According to HSE, tetragonal Sn3Si7 (I-4m2) has a cell volume of 479.0 Å³, a number of formula units Z of 2 and a volume per atom of 23.95 Å³.